GGA-PBEsol gives ScTa₂AlC₂ in P6₃/mmc, no. 194 a cell volume V of 162.8 Å³ and a number of formula units Z of 2.
r²SCAN gives Ba2Pt6InAl in R-3m a cell volume V (hexagonal axes) of 691.2 Å³, a number of formula units Z of 3 and a volume per atom of 23.04 Å³.
r2SCAN-L predicts that CsCN (cesium cyanide) in Pmmn, no. 59 has a cell volume V of 183.2 Å³ and a number of formula units Z of 2.
LDA gives GaNbO4 in C2/m a cell volume V (Z = 4) of 295.1 Å³.
rev-vdW-DF2 gives WSnSe₄ in Pmn2₁, no. 31 a cell volume V of 294.5 Å³ and a number of atoms in the cell of 12.
HSE predicts that SrPb₂Te₃ in C2/m, no. 12 has a cell volume V of 428.5 Å³ and a number of formula units Z of 2.
r²SCAN gives CsSrH₃ in Pm-3m, no. 221 a cell volume V of 115.1 Å³ and a number of formula units Z of 1.
vdW-DF-C09 gives antifluorite lithium telluride in Fm-3m, no. 225 a cell volume V (12 atoms) of 277.1 Å³.
r²SCAN gives Ba₂PtSn₂ in C2/m, no. 12 a cell volume V (20 atoms) of 648.8 Å³.
r²SCAN gives Pb4S3Te in C2/m a cell volume V (16 atoms) of 456.5 Å³.
r²SCAN gives Au₂Hf₃Zr₄N₆ in R-3m, no. 166 a cell volume V (hexagonal axes, 45 atoms) of 606.6 Å³.
r²SCAN predicts that Ru₂GeSi in P4/mmm, no. 123 has a cell volume V (4 atoms) of 52.01 Å³.
r²SCAN gives BaPdS₂O in Cmcm, no. 63 a cell volume V (Z = 4) of 406.4 Å³ and a volume per atom of 20.32 Å³.
GGA-PBEsol gives Li2SbAsO6 in R3 a cell volume V (hexagonal axes, 30 atoms) of 314.6 Å³ and a volume per atom of 10.49 Å³.
r²SCAN predicts that CsKSb in R-3m, no. 166 has a cell volume V (hexagonal axes, Z = 6) of 835.4 Å³ and a volume per atom of 46.41 Å³.
r²SCAN predicts that Ni₄Hg₂Ga₃ in I4/mmm, no. 139 has a cell volume V of 249.3 Å³ and a number of atoms in the cell of 18.